Simulation summary

Compound & Symmetry & Functional & Result \\
\hline
V$_{2}$FeS$_{4}$ & No. 12 & PBEsol+DMFT & largest lasting moment of a d shell in the paramagnet 2.733 μB; largest instantaneous moment of a d shell 2.929 μB \\
BiInSeS$_{2}$ & No. 11 & r2SCAN+rVV10 & energy above hull 110 meV/atom; cohesive energy 3.31 eV/atom; density 5.81 g/cm³; formation energy with spin-orbit coupling -0.442 eV/atom \\